Calculated properties

We ran OFR2 on a Bi substitutional on Sn in TaSnSe2 in P-6m2 (1 in 9) (remark: doubtful: it includes the strain energy of another functional's geometry) and found that its substitutional energy is 0.0 eV.

We ran HSE06 on a Ti substitutional on Si in NiSi2 in Fm-3m (1 in 16) (remark: doubtful: it includes the strain energy of another functional's geometry) and found that its substitutional energy is -0.6 eV.

We ran HSE06 on a Si substitutional on P in NaAg2PS4 in I-42m (1 in 4) (remark: doubtful: the run may have ended in a false, metastable or unconverged electronic or spin state) and found that its substitutional energy is -0.1 eV.

We ran HSE06 on O substituting for C in YCoC in P42/mmc (1 in 8) (remark: doubtful: it includes the strain energy of another functional's geometry) and found that its substitutional energy is -4.2 eV.

We ran PBEsol on a Pb substitutional on In (next to 3 As and 1 Sb) in In3GaAsSb3 in R3m (1 in 12) and found that its substitutional energy is 0.8 eV.

We ran rVV10 on Sc substituting for Bi (site 2 of 2) in GeBi4Te7 in P-3m1 (1 in 12) (remark: doubtful) and found that its substitutional energy is -2.1 eV.

We ran HSE06 on O substituting for F in MgTl2MnF6 in Fm-3m (1 in 18) and found that its substitutional energy is 3.0 eV.

When a Cl substitutional on Se in La2RhSe in R-3m (1 in 7) is calculated with PBEsol, the substitutional energy is -0.1 eV.

When Sb substituting for Pt (site 1 of 2) in Pt3Al in I4/mcm (1 in 24) is calculated with r2SCAN, the substitutional energy is 0.6 eV.

When a S substitutional on Bi in SrZnBiF in P4/nmm (1 in 8) is calculated with PBEsol (remark: doubtful), the substitutional energy is -1.0 eV.

When a Pt substitutional on Zn in chalcopyrite ZnSiAs2 (1 in 10) is calculated with PET-MAD-S 1.6 (machine-learned potential), the substitutional energy is 1.1 eV.

We ran r2SCAN on a Ge substitutional on Au in A15 Nb3Au (1 in 8) and found that its substitutional energy is -1.0 eV.

When a S substitutional on Se (3-fold site) in Pt4CuSe8 in R-3m (1 in 16) is calculated with r2SCAN, the substitutional energy is 0.0 eV.

We ran r2SCAN on a Ga substitutional on Ge in Cr3GeC in Cmcm (1 in 6) (remark: doubtful: the cell isn't fully relaxed) and found that its substitutional energy is -0.2 eV.

When Ca substituting for Sr in infinite-layer SrCuO2 in P4/mmm (1 in 8) is calculated with SevenNet-0 (machine-learned potential), the substitutional energy is -0.1 eV.

When a Cl substitutional on Se in PbSe2 in I4/mcm (1 in 16) is calculated with PBEsol, the substitutional energy is -0.4 eV.